* RbPa2S5 in Immm: r²SCAN+rVV10 magnetic moment per atom 0.1 Bohr magnetons per atom
* δ-Al3FeSi2 in #60, Ga as a dilute alloying solute: DFT-r2SCAN (remark: it replaces Si; with a chemical potential of 0.0 eV for the replaced atom) solution energy E_sol (elemental solute reference) 0.16 eV
* C10H8AgClN2 in #15: DFT-HSE06 calculated energy gap 2.7 eV
* Cd2B2O5 in #2, interstitial cadmium: r²SCAN with HSE06 band edges (remark: further charges may be stable) free-to-bound emission linewidth at 300 K (hole capture in charge state 0) 0.60 eV
* CoAg3F6 in #71: r²SCAN+U distance to the convex hull 92 meV atom⁻¹, crystallographic density Dx 5.89 g cm⁻³
* Bi2HoO4Cl in #123, scandium at the holmium position, 1 out of 4: DFT-HSE06 calculated occupied-unoccupied gap 2.482 eV, total spin moment ms of the cell 12 μB, maximum local spin moment 3.961 μB
* ZnLi4N2(11-20) surface in #166, d_slab = 9.0 Å: DFT-r2SCAN surface EA 2.5 eV
* GaLiSi2As4 in #82: r²SCANh electronic part of the relative permittivity (εel) 9.79, frequency of the lowest Γ-point optical mode 91 cm^-1, maximum zone-center phonon frequency with LO-TO splitting 465 cm^-1
* Pd3RhGe4 in #6: DFT-r2SCAN PDOS(EF) of rhodium 4d orbitals per eV per atom of Rh 0.36, PDOS(EF) of palladium 4d orbitals per eV per atom of Pd 0.16, PDOS(EF) of germanium 4s orbitals per eV per atom of Ge 0.059, PDOS(EF) of germanium 4p orbitals per eV per atom of Ge 0.20
* Sn2La8Ge in #12: DFT-r2SCAN total spin mag. moment incl. SO coupling 1.18 μB per formula unit
* WZ InP, antisite indium on the phosphorus sublattice: DFT-HSE06 transition level ε(2+/1+) measured down from the CBM 1.31 eV, transition level ε(1+/0) measured from the VBM 0.58 eV, transition level ε(1+/0) measured down from the CBM 0.90 eV, transition level ε(0/1-) measured from the VBM 0.93 eV, transition level ε(0/1-) measured down from the CBM 0.55 eV
* B3AsO6 in #15: r²SCAN shifted to the HSE06 gap direct absorption edge (α = 1 μm⁻¹) 6.18 eV, calculated absorption threshold measured from the band-gap energy 0.47 eV, direct absorption edge (α = 10 μm⁻¹) 6.33 eV, absorption coefficient at 589 nm from direct transitions 0.00 per μm, ideal solar cell efficiency for a 0.5 μm thick absorber with direct absorption only 0.0 %
* beta-GaSe in P63/mmc, Ga vacancy: r²SCAN+rVV10 with HSE06 band edges (remark: further charges may be stable) free-to-bound emission linewidth at 300 K (hole capture in charge state -2) 0.34 eV
* Cr4OF11 in #1: r²SCAN+U average Bader charge of Cr 2.12 e, average Bader charge of O -0.80 e, average Bader charge of F -0.70 e
* Ga3Zn4CuLa2 in #115: DFT-r2SCAN shear modulus 45.2 GPa, Young's modulus (Y) 115 GPa, Poisson ratio (ν) 0.27, crystallographic density Dx 7.04 g cm⁻³, incompressibility K 82.0 GPa, AU 0.34
* Bi2SrO6 in #162, sulfur at the oxygen position, 1 out of 18: r²SCAN+D3(BJ) ΔE_sub 1.9 eV
* C13H16N2O3 in #2: r²SCAN+rVV10 shifted to the HSE06 gap direct absorption edge (α = 1 μm⁻¹) 4.10 eV, calculated absorption threshold measured from the band-gap energy 0.05 eV, direct absorption edge (α = 10 μm⁻¹) 4.24 eV, absorption coefficient at 589 nm from direct transitions 0.00 per μm, ideal solar cell efficiency for a 0.5 μm thick absorber with direct absorption only 0.0 %
* C22H40N4 in P-1: r²SCAN+rVV10 shifted to the HSE06 gap calculated absorption threshold measured from the band-gap energy 0.02 eV, direct absorption edge (α = 10 μm⁻¹) 3.06 eV, absorption coefficient at 589 nm from direct transitions 0.00 per μm, ideal solar cell efficiency for a 0.5 μm thick absorber with direct absorption only 5.9 %
* Ta2CuO6 in #2: r²SCAN+U calculated min. direct gap 2.58 eV, bandgap calculated with spin–orbit coupling (SOC) 2.32 eV; vs experimental value: Ta2CuO6 (phase not stated): band gap = 2.4 eV (approximate)
* Ir2Pd3 in R-3m: DFT-r2SCAN (remark: metallic, and in good metals electrons carry most of the heat) K/μ 2.47, longitudinal wave velocity 4.87 km/s, S-wave velocity VS 2.50 km/s, mean acoustic wave velocity 2.80 km/s, Debye temperature θD 341 K, minimum lattice thermal conductivity κ_min 0.92 W/mK
* NiKAsO4 in #148: r²SCAN+U distance to the convex hull 0.0 meV atom⁻¹, crystallographic density Dx 3.81 g cm⁻³
* Ni5O8 in #166, neutral interstitial oxygen, simulation box of 26 atoms: DFT-HSE06 total spin moment ms of the cell 8 μB, maximum local spin moment 1.758 μB
* NaCu6In6 in Immm: DFT-r2SCAN calculated energy gap 0.0 eV
* Cd2SnTl2Te4 in #12, keeping the Tl2SnZn2Te4 lattice: HISS+SOC calculated energy gap 0.7 eV